First-principles data

Within r2SCAN+rVV10, TlRuCl6 (C2/c) is found to have an effective hole mass 9° away from the [10−1] direction of 0.62 m0, a hole mass along the b-axis of 0.68 m0 and an effective hole mass 4° away from the [101] direction of 1.1 m0.
Within r2SCAN+rVV10, monoclinic potassium gold chloride K6AuCl5 (C2/m, #12) is found to have an effective hole mass 10° away from the [101] direction of 9.4 m0, an effective hole mass 10° away from the [10−1] direction of 15 m0 and a hole mass along the b-axis of 16 m0.
Within r2SCAN+rVV10, C16H14N2O4Pb (C2/c) is found to have an effective hole mass 8° away from the [10−1] direction of 2.2 m0, an effective hole mass 18° away from the [101] direction of 6.8 m0 and a hole mass along the b-axis of 32 m0.
monoclinic Ca4O3F2 (C2/m, #12) was studied in r2SCAN meta-GGA, where its hole mass along the b-axis equals 1.3 m0 and its m*h,a equals 2.8 m0.